Computed values

With r2SCAN, we obtain for KBiF4 (space group I41/amd, No. 141) a volume of the unit cell of 389.0 Å³ and a number of atoms in the cell of 24.

With r2SCAN, we obtain for Y3RhAl5 (space group R3m, No. 160) a cell volume V (hexagonal axes, 54 atoms) of 1054 Å³ and a volume per atom of 19.51 Å³.

Calculations on Cu2SiSe3 (space group Cmc21, No. 36) with r2SCAN yield a cell volume of 496.9 Å³ and a number of formula units Z of 4.

With LDA, we obtain for Cd2SeTe (space group P4/nmm, No. 129) a unit-cell volume of 193.6 Å³ and a number of atoms in the cell of 8.

Calculations on Zr6Ta3IrRh2 (space group Cmmm, No. 65) with PBEsol yield a cell volume (Z = 2) of 441.8 Å³ and a volume per atom of 18.41 Å³.

Calculations on KCuZrTe3 (space group Cmcm, No. 63) with PBE yield a unit cell volume of 729.4 Å³, a number of formula units Z of 4 and a volume per atom of 30.39 Å³.

Calculations on Ag2MoI4O14 (space group C2/c, No. 15) with BLYP yield a unit cell volume of 1451 Å³ and a number of formula units Z of 4.

With GFN1-xTB (tight binding), we obtain for GeSi7 (space group R3m, No. 160) a volume of the unit cell (hexagonal axes, 24 atoms) of 533.6 Å³ and a volume per atom of 22.23 Å³.

Calculations on fluorite-type MgF2 (space group Fm-3m) with HSE06 yield a volume of the conventional unit cell (12 atoms) of 119.6 Å³.

With r2SCAN+rVV10, we obtain for PdSeS (space group P212121, No. 19) a unit cell volume of 246.4 Å³, a number of formula units Z of 4 and a volume per atom of 20.53 Å³.

Calculations on Sr3Rh3P2 (space group Pnma, No. 62) with r2SCAN yield a unit cell volume (32 atoms) of 676.8 Å³.

Calculations on chalcopyrite silver aluminum ditelluride with r2SCAN+rVV10 yield a cell volume (Z = 4) of 483.7 Å³.

Calculations on Ni3CuAl3 (space group R3m, No. 160) with EAM (force field) (remark: doubtful: it relaxed to a cell whose proportions differ from the given one's by over 8%) yield a volume of the unit cell (hexagonal axes) of 282.3 Å³ and a number of atoms in the cell of 21.

Calculations on Y2Re3NiSi4 (space group P-4m2, No. 115) with PBEsol yield a cell volume V of 162.3 Å³ and a number of atoms in the cell of 10.

Calculations on Hf3ZrO8 (space group Amm2, No. 38) with MACE-MPA-0+D3(BJ) (machine-learned potential) yield a volume of the unit cell (24 atoms) of 268.2 Å³ and a volume per atom of 11.18 Å³.

Calculations on Ti2GaC (space group R3m, No. 160) with SOGGA11 yield a cell volume (hexagonal axes) of 171.5 Å³ and a number of formula units Z of 3.

With HSE06+D3, we obtain for RbAgCdTe2 (space group I-4m2, No. 119) a volume of the unit cell of 300.3 Å³, a number of atoms in the cell of 10 and a volume per atom of 30.03 Å³.

Calculations on NaLaO2 (space group I41/amd) with r2SCAN+rVV10 yield a conventional cell volume of 259.7 Å³ and a number of formula units Z of 4.

Calculations on Nb2MoSe6 (space group C2/m, No. 12) with r2SCAN+rVV10 yield a unit cell volume (18 atoms) of 396.4 Å³ and a volume per atom of 22.02 Å³.

Calculations on TiRu6Al5 (space group Cmmm, No. 65) with PBEsol yield a conventional cell volume (24 atoms) of 321.3 Å³ and a volume per atom of 13.39 Å³.

With r2SCAN, we obtain for CaSn2S3 (space group P21/m, No. 11) a unit cell volume of 904.3 Å³ and a number of formula units Z of 6.

Calculations on Rh3Cu6In2Sn (space group C2/m, No. 12) with r2SCAN yield a cell volume V (Z = 2) of 340.7 Å³ and a volume per atom of 14.19 Å³.

Calculations on palladium (space group I4/mmm, No. 139) with EAM (force field) (remark: doubtful: it relaxed to a cell whose proportions differ from the given one's by over 8%) yield a unit cell volume (2 atoms) of 29.41 Å³.

Calculations on CaAg4Al8Si (space group P4mm) with r2SCAN yield a volume of the unit cell of 263.8 Å³ and a number of formula units Z of 1.

With r2SCAN+rVV10, we obtain for CaNi3Zn2 (space group Cmmm, No. 65) a unit cell volume of 172.2 Å³ and a number of atoms in the cell of 12.

With r2SCAN, we obtain for MnGe2Se4 (space group Pnma, No. 62) a cell volume (28 atoms) of 714.0 Å³.

Calculations on La2MgPt6B (space group R-3m, No. 166) with r2SCAN yield a unit cell volume (hexagonal axes, Z = 3) of 566.7 Å³.

Calculations on yttrium monoaluminate (space group I4/mcm, No. 140) with MACE-MPA-0 (machine-learned potential) yield a cell volume V of 206.5 Å³ and a number of formula units Z of 4.

With r2SCAN, we obtain for Ti3Rh5 (space group Pbam, No. 55) a cell volume of 229.6 Å³, a number of atoms in the cell of 16 and a volume per atom of 14.35 Å³.

Calculations on AcPtH2 (space group P-6m2, No. 187) with r2SCAN yield a unit cell volume (4 atoms) of 65.84 Å³ and a volume per atom of 16.46 Å³.

Calculations on copper with PET-OMat-S (machine-learned potential) yield a unit cell volume of 47.13 Å³, a number of atoms in the cell of 4 and a volume per atom of 11.78 Å³.

With HISS, we obtain for Cu2Al (space group P-3m1, No. 164) a unit cell volume (Z = 2) of 75.58 Å³.